Simulation summary

Calculations on ZnCd2HgS3Se (Pm) with r2SCAN+SOC yield a formation enthalpy of -0.68 eV per atom.
Calculations on the sodium bismuth plutonium selenide Na3BiPu2Se6 (C2/m) with r2SCAN+rVV10 yield a formation enthalpy of -1.46 eV per atom.
Calculations on the strontium lutetium indium telluride Sr2LuInTe4 (Imma) (C2/m ordering, 46% unlike pairs) with PBEsol yield a formation enthalpy of -1.22 eV per atom.
Calculations on SrPtSnSiGe (P4mm) ((1,1) superlattice) with r2SCAN yield a formation enthalpy of -0.64 eV per atom.
With r2SCAN, we obtain for Rh (R-3m) a formation enthalpy of 0.03 eV per atom.
With r2SCAN, we obtain for SrPdCuSb2 (P4/nmm) a formation enthalpy of -0.67 eV per atom.
With r2SCAN+D4, we obtain for KOH (P2_1/c) a formation enthalpy of -1.46 eV per atom. In experiments on KOH (orthorhombic), the formation enthalpy is -425 kJ/mol.
Calculations on ScSiSe3 (R-3) with PET-MAD-S 1.6+D3(BJ) (machine-learned potential) yield a formation enthalpy of -1.23 eV per atom.
Calculations on the lithium indium sulfide LiInS2 (Pna2_1) with optB86b-vdW yield a formation enthalpy of -0.99 eV per atom.
Calculations on Ti4RuPt (P4/mmm) with PBEsol yield a formation enthalpy of -0.62 eV per atom.
Calculations on Al2BiP (I-42d) with r2SCAN+rVV10 yield a formation enthalpy of -0.30 eV per atom.
With r2SCAN, we obtain for the titanium tantalum vanadium boride Ti2Ta2VB6 (Cmmm) a formation enthalpy of -0.90 eV per atom.
With r2SCAN+rVV10, we obtain for C6H6NNaO3S (P2_1/c) a formation enthalpy of -0.52 eV per atom.
With r2SCAN, we obtain for LiNi3Zn2 (P-3m1) a formation enthalpy of -0.16 eV per atom.
Calculations on the cerium zirconium antimonide CeZrSb (I4/mmm) with r2SCAN yield a formation enthalpy of -0.89 eV per atom.
With r2SCAN+rVV10, we obtain for ordered Sn0.5Si0.5P (P2_12_12_1) a formation enthalpy of 0.00 eV per atom.